Computed values

Compound	Symmetry	Case	Functional	Mean distance from the doped site to its 4 nearest neighbours [Å]	Change in volume per atom [%]
SiO2	C2	Ag substituting for Si (site 2 of 3), 1 in 8	PBEsol	1.954	-3.490